DFT results

Within GFN1-xTB (tight binding), Mo3S5Se in P3m1 (remark: doubtful: it relaxed to a cell whose proportions differ from the given one's by over 8%) is found to have a cell volume V of 162.8 Å³ and a number of formula units Z of 1.
MgSnBi2 in I-42d was studied in DFT (PBEsol), where its cell volume V (Z = 4) equals 596.1 Å³.